Computed values

r2SCAN meta-GGA run on Nb7C2 [R-3m] finished: unit cell volume (hexagonal axes, Z = 3) = 419.9 Å³
DFT-LDA run on CsCdI2Br [P4/mmm, no. 123] finished: conventional cell volume (5 atoms) = 186.0 Å³
DFT (PBEsol) run on MgAlGaO4 [Imma, no. 74] finished: volume of the conventional unit cell (28 atoms) = 279.5 Å³
r2SCAN+rVV10 run on MgGa2SiN4 [I-42m, no. 121] finished: unit-cell volume = 174.4 Å³, number of formula units Z = 2